Calculated properties

Q: What does HSE06 give for La1 O6 Sb1 Ti1 (No. 149)?
A: The high-frequency dielectric constant is 3.96, the refraction index is 1.99, the refractive index anisotropy (Δn) is 0.151, the sub-gap reflectivity R is 0.110 and the electronic polarizability volume is 14.5 Å³ per formula unit.

Task: estimate the HSE06 result for Ir1 S1 Sb1 (No. 29).
Answer: high-frequency dielectric constant 13.0, refraction index 3.61, refractive index anisotropy (Δn) 0.037, sub-gap reflectivity R 0.320 and electronic polarizability volume 10.7 Å³ per formula unit